[r2SCAN] LiNi6Si4 in P-6m2, (21-31) surface, no spin: surface energy σ = 1.8 J m-2
[HSE06 + spin-orbit coupling] Ba₄In₆O₁₃ in Iba2, no. 45: Seebeck coefficient S of the undoped material at 900 K = -322 μV K⁻¹
[r2SCAN] As₃SbSi₂Zn₂ in C2, no. 5, 300 K: κph = 17 W/m-K, isotopically pure κph = 17 W/m-K, lattice thermal conductivity of a polycrystal with 100 nm grains = 6.2 W/m-K, lattice thermal diffusivity = 10 mm²/s, constant-volume volumetric heat capacity ρc_v = 1.64 MJ/(m³ K), heat-capacity-weighted anharmonic phonon linewidth as a percentage of frequency = 0.53
[r2SCAN] LuSc2P3 in P-3m1: bulk modulus K = 99 GPa
[PBEsol] La₂NiSb in Amm2, no. 38, cell parameters taken from Sc₂NiSb: electronic density of states near the Fermi level (within about 0.2 eV) = 0.711 states/eV per atom, Fermi-surface average of vF = 3.671 10⁵ m/s
[PBEsol+DMFT] I₆Rb₂Ru in Fm3̄m, no. 225: maximum long-time d-shell magnetic moment in the paramagnetic phase = 1.824 μB, instantaneous d-shell moment (maximum over sites) = 2.190 μB
[r2SCAN and r2SCAN+rVV10] Mo₃Se₈W in P6̄m2, no. 187 (remark: signs depend on the cell's orientation): Pockels coefficient r22 = 0.09 pm/V
[r2SCAN] CeGeOZn in P4/nmm, no. 129: magnetic moment = 0.0 μB per atom
[SOGGA11] AsCu₃Se₄ in I4̄2m, no. 121: electronic density of states near the Fermi level (within about 0.4 eV) = 0.388 states/eV per atom
[r2SCAN] BiCl₆Sc in R3, no. 146: magnetic moment = 0.0 μB per atom
[r2SCAN] AuB in P3̄m1, no. 164: electronic density of states near the Fermi level (within about 0.2 eV) = 0.335 states/eV per atom, Fermi-surface average of vF = 8.656 10⁵ m/s
[r2SCAN+U] Cs₃F₆Mo in Fm3̄m, no. 225: average volume per atom = 23 Å^3/atom